Computed values

compound	space group	functional	result	experiment
AgPd2F6	C2/m	r2SCAN	calculated band gap 0.12 eV	-
tetragonal BaMg6Ag2	P4/mmm, No. 123	r2SCAN	field gradient Vzz (Ba) 3.24 ×10²¹ V/m²; field gradient's asymmetry (Ba) 0.00; quadrupole coupling size (Ba) 18.5 MHz; highest NQR line (Ba) 9.24 MHz; field gradient Vzz (Ag) -5.11 ×10²¹ V/m²; field gradient's asymmetry (Ag) 0.00	-
Cu8Ga7OsO16	P1	r2SCANh	formation energy -1.22 eV per atom	-
SnICl	Pmmn	rev-vdW-DF2	density 4.26 g/cm³; energy above competing phases 69 meV/atom	-
cubic Ti3ZnC	Pm-3m, No. 221	HSE06	Poisson's ratio (Hill average) 0.197; longitudinal speed of sound in a polycrystal 8.036 km/s; transverse speed of sound in a polycrystal 4.935 km/s; elastic Debye temperature 670.3 K	-
y-Y2Si2O7	-	GW (G0W0 from r2SCAN)	calculated band gap 7.56 eV	-
rhombohedral CaCN2	R-3m, No. 166	r2SCAN	density 2.30 g/cm³; energy above competing phases -453 meV/atom; cohesive energy 5.84 eV/atom	density = 2.29 g/cm³ (hexagonal, 298 K)
RbRuAsO6	P312	r2SCAN shifted to the HSE06 gap	calculated onset above band gap 0.01 eV; onset of direct absorption at 10 per μm 1.86 eV; direct absorption at 589 nm 17 per μm; efficiency of an ideal solar cell 0.5 μm thick by direct absorption 24.4 %	-